| crystal | space group | case | method | remark | result |
|---|---|---|---|---|---|
| η-AuSn4 | Ccce | +1.6% biaxial strain in the (001) plane | HSE06 | - | density of states within about 0.2 eV of the Fermi energy 0.400 states/eV per atom; strain energy per atom 4.258 meV/atom; avg. in-plane stress (+ = tension) 1.423 GPa |
| a-SiTiON (30.6 at.% Si, 3.4 at.% Ti, 62 at.% O and 4 at.% N) | - | - | r2SCAN | a learned potential made the glass | formation energy per atom (ΔEf) -2.794 eV per atom |
| Cr3Mn | P4/mmm | - | r2SCAN | - | average spin moment per Mn atom including induced moments 3.61 μB |
| Nb8Ir | I4/mmm | - | PBEsol | - | C33 300.0 GPa; C44 52.97 GPa; isotropic Poisson ratio (VRH) 0.357; aggregate compressional wave velocity VP 5.372 km/s; vt (polycrystal) 2.534 km/s; θD from the mean sound velocity 329.9 K |
| MgHfZnSn | Pmmm | - | r2SCAN | - | PDOS(EF) of hafnium 5d orbitals per eV per atom of Hf 0.84; PDOS(EF) of zinc 3d orbitals per eV per atom of Zn 0.011; PDOS(EF) of tin 5s orbitals per eV per atom of Sn 0.033; PDOS(EF) of tin 5p orbitals per eV per atom of Sn 0.22 |
| Y4PAsBiSb | P2/m | - | r2SCAN | - | cell volume per atom 27.0 Å³/atom |
| CaRh6GeAs3 | P-6m2 | - | r2SCAN | - | ε′(633 nm) 4.4; imaginary dielectric function ε2(633 nm) 21 |
| ordered Zr0.5Ti0.5In | P4/mmm | - | r2SCAN | - | reflectivity (450 nm) 46 %; reflectivity (550 nm) 46 %; reflectivity (633 nm) 48 %; reflectivity (650 nm) 48 % |
| Eu3Rh4Al12 | P63/mmc | - | r2SCAN | - | net magnetization 1.14 μ_B/atom |
| AgCuHgGeS4 | I-4 | Ag vacancy, in the growth that favours it most | r²SCAN with HSE06 band edges | - | formation energy with the Fermi level at midgap 0.48 eV |
| Ti5SbP2 | I4/mcm | - | r2SCAN | - | free-carrier plasma frequency 2.26 eV; root-mean-square Fermi velocity 2.70 ×10⁵ m/s; ρ0λ product 28.0 ×10⁻¹⁶ Ω m²; ħω_p,min 1.93 eV; largest principal plasma frequency 2.81 eV; ρλ product along the best axis 18.2 ×10⁻¹⁶ Ω m² |
| SrRhBi2(201) | P4/nmm | - | r²SCAN+rVV10 | - | work function Φ 3.79 eV |